First-principles data

| formula | symmetry | case | method | result |
|---|---|---|---|---|
| BaLa2Cu6 | P6/mmm, #191 | - | r²SCAN | interband imaginary permittivity ε″ at 0.5 eV 55; interband imaginary permittivity ε″ at 0.75 eV 39; interband imaginary permittivity ε″ at 1 eV 37; interband imaginary permittivity ε″ at 1.25 eV 33; interband imaginary permittivity ε″ at 1.5 eV 19; interband imaginary permittivity ε″ at 2 eV 8.3 |
| Ba2PtPdGe4 | Amm2, #38 | - | r²SCAN | formation energy per atom -0.71 eV/atom |
| BaGe | Cmcm, #63 | - | r²SCAN | root-mean-square displacement of Ba along one axis at 0 K 0.041 Å; root-mean-square displacement of Ge along one axis at 0 K 0.047 Å |
| Cs2CaCdP2 | P-4m2, #115 | - | r²SCAN+rVV10 | G 16.7 GPa; Young's modulus E 41.8 GPa; Poisson's ratio ν 0.25; crystallographic density D_x 4.29 g/cm^3; B 27.5 GPa; universal elastic anisotropy index 0.68 |
| CaAgSbTe3 | P2_1/m, #11 | antisite Sb on the Ca sublattice, under the most favorable growth conditions for the defect | r²SCAN+rVV10 with HSE06 band edges | formation energy at the VBM for charge state +1 -0.28 eV; formation energy at the VBM for charge state 0 0.34 eV; formation energy at the VBM for charge state -1 1.23 eV |
| SnPb3CGe3 | P3m1 | - | HSE | frequency of the lowest Γ-point optical mode (negative values denote imaginary frequencies) 25.40 cm^-1 |
| Mn2Rh3Sb | P-3m1 | -1.5% biaxial strain in the (0001) plane | GGA-PBEsol | net spin moment 1.54 Bohr magnetons per atom |
| SrYAuS3 | Cmcm, #63 | - | r²SCAN | n(Y 4d) per atom summed over filled states 1.9; n(Au 5d) per atom summed over filled states 9.6; occupied Au 5d band centre relative to the VBM -3.84 eV; n(S 3p) per atom summed over filled states 4.9; occupied S 3p band centre relative to the VBM -2.67 eV |
| C20H40Ag2N2O6S8 | P-1, #2 | - | HSE | calculated electronic band gap 4.35 eV |
| WTe2I | Pmmn, #59 | - | r²SCAN+rVV10 | V/N 29.7 Å3/atom |
| Pm-3m RbAu(110) covered by Pnma SrHfO3(001) | - | - | r²SCAN+rVV10 | work of interfacial separation 1.00 J m-2; shortest nearest-neighbor distance across the interface 2.85 Å; interfacial dipole shift 1.39 eV |
| AgBS2 | C2/c, #15 | - | GW (G0W0 from PBEsol) | calculated electronic band gap 2.51 eV |